DFT results

r2SCAN+rVV10 gives La₃BaTe₄ in R-3m a volumetric mass density of 6.20 g/cm3, an energy relative to the most stable decomposition products of 13 meV per atom, a cohesion energy of 5.01 eV per atom and an electronic density of states at the Fermi level N(E_F) of 0.58 per eV per atom.
DFT (r2SCAN) gives niobium germanium carbide MAX phase a volumetric mass density of 7.82 g/cm3, an energy relative to the most stable decomposition products of -5 meV per atom, a cohesion energy of 6.69 eV per atom and an electronic density of states at the Fermi level N(E_F) of 0.33 per eV per atom. When Nb2GeC (P63/mmc) is measured, the density is 7.7 g/cm³ (theoretical density from lattice parameters).
DFT (r2SCAN) gives hexagonal zirconium(II) oxide in P-62m a volumetric mass density of 6.92 g/cm3, an energy relative to the most stable decomposition products of -42 meV per atom, a cohesion energy of 7.17 eV per atom and an electronic density of states at the Fermi level N(E_F) of 0.02 per eV per atom.
DFT-PBEsol gives NaLi3Br4 in Pm-3m a volumetric mass density of 3.493 g/cm3, a mean nearest-neighbour distance of 2.785 Å, a lattice parameter a of 5.570 Å, an average bond length from Na to its 6 closest atoms of 2.785 Å and an average bond length from Li to its 6 closest atoms of 2.785 Å.